Compound & Space group & Theory & Remark & ΔE_mix vs. Fdd2 GeS2 and Fdd2 SiS2 [meV/atom] \\
\hline
Si2GeS6 & Fdd2 & HSE06 & doubtful: it includes the strain energy of another functional's geometry & -3.023 \\